Within optB86b-vdW, cubic intermetallic LuAl [Pm-3m, #221] (ε_[001] = -1.6%, uniaxial) is found to have a mean atomic volume of 21.1 A^3/atom. rhombohedral MgHgO2 (magnesium mercury oxide) [R-3m, #166] was studied in r2SCAN meta-GGA, where its lattice thermal conductivity along the most conductive direction at 300 K (BTE, r2SCAN) equals 29.11 W/(m·K). monoclinic Cs2AcPuS4 (cesium actinium plutonium sulfide) [P2/m, #10] was studied in r²SCAN+rVV10 shifted to the HSE06 gap, where its calculated onset energy in excess of the band gap E_g equals 0.45 eV, its photon energy at which the direct absorption coefficient reaches 10 μm⁻¹ equals 4.11 eV, its absorption coefficient at 589 nm from direct transitions equals 0.00 per μm and its theoretical maximum power conversion efficiency of a 0.5 μm thick solar cell from direct absorption equals 8.5 %. Within r2SCAN meta-GGA, tetragonal intermetallic Sr2Pd3Sn4Bi [P-4m2, #115] is found to have an optical reflectivity R at 450 nm of 49 %, an optical reflectivity R at 550 nm of 53 %, an optical reflectivity R at 633 nm of 57 % and an optical reflectivity R at 650 nm of 58 %.